r²SCAN gives Zn7Sn3 in C2/m (remark: doubtful: it relaxed to a cell whose proportions differ from the given one's by over 8%) a unit cell volume of 388.4 Å³, a number of atoms in the cell of 20 and a volume per atom of 19.42 Å³.

MACE-MPA-0 (machine-learned potential) predicts that Ag4CuAl5 in P-6m2 has a unit cell volume (10 atoms) of 161.9 Å³.

r2SCAN+U gives Li2ZnMnF6 in R-3 a unit cell volume (hexagonal axes, 30 atoms) of 334.5 Å³.

HSEsol gives RbZnAs in P63/mmc a unit cell volume of 166.3 Å³ and a number of atoms in the cell of 6.

SevenNet-l3i5 (machine-learned potential) gives Li2Nb2O3Se3 in R3 a unit cell volume (hexagonal axes) of 505.6 Å³, a number of formula units Z of 3 and a volume per atom of 16.85 Å³.

rMS-RPBEl predicts that Ti5Cd3 in Cmmm has a unit cell volume of 292.4 Å³ and a number of atoms in the cell of 16.

rVV10 gives Ti2Ni2Cu2InAl in P-4m2 a unit cell volume of 113.5 Å³ and a number of formula units Z of 1.

HSE gives orthorhombic LaYO3 a unit cell volume (Z = 4) of 303.6 Å³.

GGA-PBEsol gives NiGe2 in Cmce a unit cell volume (Z = 8) of 352.7 Å³.

DFT-LDA predicts that Al3PAsBi in Imm2 has a unit cell volume (12 atoms) of 287.8 Å³.

r²SCAN gives Ni3SnSi2 in Cmc21 a unit cell volume (24 atoms) of 330.5 Å³.

PET-MAD-S 1.6 (machine-learned potential) predicts that CsKAs3 in Fmmm has a unit cell volume of 1448 Å³ and a number of formula units Z of 8.

r2SCAN+rVV10 predicts that LiCu2B in Cmcm has a unit cell volume (Z = 4) of 161.0 Å³.

r2SCAN+rVV10 predicts that Ba2Hf3Se8 in C2/m has a unit cell volume (Z = 2) of 788.3 Å³.

r2SCAN+rVV10 predicts that Pb3O2Br2 in Pnma has a unit cell volume (Z = 4) of 703.4 Å³.

HSE12s gives Fe3InSn2 in P6/mmm (remark: not the ground state; doubtful) a unit cell volume (Z = 1) of 120.8 Å³.